At the RPA@r2SCAN level, SrO in P63/mmc shows an energy relative to the rocksalt structure of 96.71 meV/atom. According to HSE06, BiInMn2O6 in R3 has a theoretical widest gap near the Fermi level of 0.735 eV, a theoretical gap between filled and empty levels of 0.735 eV and a largest spin moment on one atom of 4.374 μB. At the r2SCAN+rVV10 and r2SCAN level, CsErCdTe3 in Cmcm shows a mean longitudinal polar phonon of 16 meV. At the r2SCAN + spin-orbit coupling level, holes in WTeO6 in R-3 shows a Seebeck coefficient at 300 K (doping 1e+18 per cm³) of 738 μV/K, a Seebeck coefficient at 300 K (doping 1e+19 per cm³) of 539 μV/K, a Seebeck coefficient at 300 K (doping 1e+20 per cm³) of 341 μV/K and a Seebeck coefficient at 300 K (doping 1e+21 per cm³) of 149 μV/K. At the r2SCAN + spin-orbit coupling level, AgInP2Se6 in P-31c (remark: The undoped crystal's own electrons and holes change the coefficient by 10 μV/K or more up to 10¹⁹ per cm³ at 900 K, and the second set's often at heavier doping and lower temperature too. Those values hang on the gap, and on giving electrons and holes the same relaxation time. r2SCAN usually makes a gap too narrow. HSE06 gives these bands a gap of 1.42 eV) shows a undoped conductivity over relaxation time (600 K) of 0.0011 ×10¹⁸ per Ω m s and a undoped conductivity over relaxation time (900 K) of 0.038 ×10¹⁸ per Ω m s. Measurements on CdSnAs2 (I-42d) find a thermal conductivity of 4 W/(m K) (298 K) and a thermal conductivity of 4 W/(m K) (chalcopyrite, 300 K). At the PET-OMAD-S (machine-learned potential) level, chalcopyrite CdSnAs2 in I-42d shows a mean lattice thermal conductivity at 300 K of 8.622 W/(m K), a lattice thermal conductivity across the c axis at 300 K of 8.635 W/(m K), a lattice thermal conductivity along the c axis at 300 K of 8.596 W/(m K) and a mean lattice thermal conductivity at 300 K with a single isotope of each element of 8.792 W/(m K). According to r²SCAN, TiCu3 in Pmmn has an electrons per atom (filled shells, Ti 3d) of 3.1, a band centre from the Fermi level (filled shells, Ti 3d) of -2.15 eV, an electrons per atom (filled shells, Cu 3d) of 9.7 and a band centre from the Fermi level (filled shells, Cu 3d) of -3.44 eV. At the r²SCAN level, CaBiSbO6 in P-31c shows an energy of formation of -1.77 eV/atom.